DFT results

Q: What does r²SCAN give for PtAs (space group P3̄m1)?
A: The plasma frequency is 6.84 eV, the rms Fermi velocity is 9.83 ×10⁵ m/s, the resistivity times mean free path is 10.8 ×10⁻¹⁶ Ω m², the lowest plasma frequency is 5.65 eV, the highest plasma frequency is 7.37 eV and the resistivity times mean free path along best axis is 9.38 ×10⁻¹⁶ Ω m².